BaGdCuFeO$_{5}$ (P4mm)
functional: r²SCAN+U
unit cell volume: 117.3 Å³
number of atoms in the cell: 9

Y$_{4}$S$_{3}$O$_{4}$ (Amm2)
functional: SevenNet-0+D3(BJ) (machine-learned potential)
unit cell volume: 370.0 Å³
number of formula units Z: 2

Cs$_{4}$H$_{4}$TeS$_{3}$ (Cm)
functional: DFT (r2SCAN)
unit cell volume: 717.7 Å³
number of formula units Z: 2

InGa2Al2P3Sb2 (Cm)
functional: r²SCAN+D3(BJ)
unit cell volume: 482.4 Å³
number of atoms in the cell: 20

RbAlS$_{2}$ (Ama2)
functional: DFT (LDA)
unit cell volume: 465.2 Å³
number of formula units Z: 4

ThPt5Ga (R-3m)
functional: DFT (r2SCAN)
unit cell volume (hexagonal axes, Z = 6): 748.9 Å³

RbP$_{3}$ (I4/mcm)
functional: DFT (r2SCAN)
unit cell volume: 544.6 Å³
number of formula units Z: 4
volume per atom: 34.04 Å³

C$_{53}$O (R3m)
functional: hybrid DFT (HSE06)
unit cell volume (hexagonal axes, 162 atoms): 912.1 Å³
volume per atom: 5.630 Å³

ordered In$_{0.5}$Ga$_{0.25}$Al$_{0.25}$Sb (R3m)
functional: SevenNet-0+D3(BJ) (machine-learned potential)
unit cell volume (hexagonal axes, 24 atoms): 766.9 Å³

LiNi$_{2}$H$_{4}$ (Cmcm)
functional: DFT (r2SCAN)
unit cell volume: 179.5 Å³
number of formula units Z: 4

K$_{2}$PtBi$_{2}$ (P2$_{1}$/c)
functional: r²SCAN+rVV10
unit cell volume: 300.0 Å³
number of formula units Z: 2

Tb2ThAl6 (I41/amd)
functional: DFT (r2SCAN)
unit cell volume (Z = 4): 747.0 Å³
volume per atom: 20.75 Å³

LiBSe2 (I-42d)
functional: DFT (r2SCAN)
unit cell volume: 284.5 Å³
number of atoms in the cell: 16

PtCu$_{2}$Al$_{4}$ (C2/m)
functional: DFT (r2SCAN)
unit cell volume (Z = 2): 196.7 Å³
volume per atom: 14.05 Å³

4H-SnS$_{2}$ (P6$_{3}$mc)
functional: HSE06+D3
unit cell volume (6 atoms): 140.3 Å³

YMgAu$_{2}$ (Fm-3m)
functional: DFT (PBE)
unit cell volume (Z = 4): 335.0 Å³

Mn$_{7}$As$_{3}$ (Cmcm)
functional: r²SCAN+rVV10
unit cell volume (Z = 4): 596.4 Å³

Nb$_{2}$MoVS$_{8}$ (Pmm2)
functional: r²SCAN+D3(BJ)-ATM
unit cell volume: 226.9 Å³
number of atoms in the cell: 12

SiGe$_{5}$ (Imm2)
functional: SevenNet-0 (machine-learned potential)
unit cell volume (Z = 2): 275.9 Å³

SrZrSb (I4/mmm)
functional: DFT (r2SCAN)
unit cell volume: 356.2 Å³
number of atoms in the cell: 12

Nb$_{2}$Pd$_{5}$Pt$_{5}$ (C2/m)
functional: DFT (r2SCAN)
unit cell volume: 368.4 Å³
number of atoms in the cell: 24

BaRu2Sb2 (Fmmm)
functional: PET-OMAD-S (machine-learned potential)
unit cell volume: 469.7 Å³
number of atoms in the cell: 20

Ni$_{5}$GaP (P4/mmm)
functional: HSEsol
unit cell volume: 76.34 Å³
number of atoms in the cell: 7
volume per atom: 10.91 Å³

CrCoGe (P6$_{3}$/mmc)
functional: DFT (LDA)
unit cell volume: 68.40 Å³
number of atoms in the cell: 6

YV$_{4}$Cu$_{3}$O$_{12}$ (Im-3)
functional: DFT (r2SCAN)
unit cell volume: 387.3 Å³
number of formula units Z: 2

VTa$_{4}$NbC$_{6}$ (P-3m1)
functional: r²SCAN+D3(BJ)-ATM
unit cell volume (12 atoms): 128.8 Å³

Hf$_{2}$IrPtCu$_{2}$Al$_{2}$ (P-4m2)
functional: DFT (r2SCAN)
unit cell volume: 123.0 Å³
number of atoms in the cell: 8
volume per atom: 15.38 Å³

ordered Sn$_{0.25}$Si$_{0.75}$ (Fmm2)
functional: GFN1-xTB (tight binding)
unit cell volume (16 atoms): 407.1 Å³

Ba2HgS5 (Pnma)
functional: LAK
unit cell volume (Z = 4): 931.2 Å³

CsLiSO$_{4}$ (P6$_{3}$)
functional: DFT (PBE)
unit cell volume: 237.6 Å³
number of formula units Z: 2

Ta$_{2}$V$_{2}$Si$_{4}$AsP$_{3}$ (I4mm)
functional: hybrid DFT (HSE06)
unit cell volume: 341.0 Å³
number of formula units Z: 2

WZ InP
functional: rSCAN
unit cell volume: 102.5 Å³
number of formula units Z: 2